Task: estimate the rev-vdW-DF2 result for Hf2Ti2Te3S3Se2 (space group P1).
Answer: unit-cell volume (12 atoms) 293.1 Å³

Task: estimate the r²SCAN+D3(BJ)-ATM result for magnesium vanadium oxide (Mg4VO5) (space group I4/m) (remark: not the ground state).
Answer: unit-cell volume (20 atoms) 187.8 Å³ and volume per atom 9.390 Å³

Task: estimate the PBE result for MnOs (space group P63/mmc).
Answer: unit-cell volume 52.68 Å³ and number of formula units Z 2

Q: What does PET-OMat-S+D3(BJ) (machine-learned potential) give for silver copper aluminum selenide (AgCuAl2Se4) (space group I-42m)?
A: The unit-cell volume (Z = 2) is 363.0 Å³.

Task: estimate the MACE-MPA-0 (machine-learned potential) result for cesium silver aluminum chloride (Cs2AgAlCl6) (space group Fm-3m).
Answer: unit-cell volume 1113 Å³ and number of atoms in the cell 40

Task: estimate the PBEsol result for magnesium cadmium zinc selenide (Mg2CdZnSe4) (space group P-4m2).
Answer: unit-cell volume 205.1 Å³ and number of formula units Z 1

Task: estimate the r²SCAN result for VFe4Zn intermetallic (space group F-43m).
Answer: unit-cell volume (Z = 4) 304.6 Å³

Q: What does r²SCAN+SOC give for Mo5PtAl2 intermetallic (space group P-4m2)?
A: The unit-cell volume is 121.8 Å³ and the number of formula units Z is 1.

Q: What does PET-OMAD-S (machine-learned potential) give for aluminum telluride (Al2Te3) (space group R3)?
A: The unit-cell volume (hexagonal axes, 30 atoms) is 926.3 Å³ and the volume per atom is 30.88 Å³.

Task: estimate the PET-OMAD-S (machine-learned potential) result for cesium zirconium bromide (Cs2ZrBr6) (space group P-3m1).
Answer: unit-cell volume 310.7 Å³, number of atoms in the cell 9 and volume per atom 34.52 Å³

Task: estimate the PBEsol result for Sn2GeSi (space group Ama2).
Answer: unit-cell volume 444.2 Å³ and number of formula units Z 4

Task: estimate the AM05 result for Mn2PtPd5 (space group P4/mmm).
Answer: unit-cell volume (Z = 1) 113.9 Å³ and volume per atom 14.24 Å³

Task: estimate the r²SCAN result for indium aluminum phosphide (In3Al2P5) (space group Cm).
Answer: unit-cell volume (20 atoms) 469.6 Å³

Q: What does AM05+U give for TiSi2O6 (space group C2)?
A: The unit-cell volume is 277.5 Å³ and the number of atoms in the cell is 18.

Q: What does r²SCAN+D3(BJ) give for BaSb5O8 (space group P4/m)?
A: The unit-cell volume is 232.7 Å³, the number of atoms in the cell is 14 and the volume per atom is 16.62 Å³.

Q: What does r²SCAN give for pyrochlore Bi2Sn2O7 (space group Fd-3m)?
A: The unit-cell volume (88 atoms) is 1199 Å³ and the volume per atom is 13.63 Å³.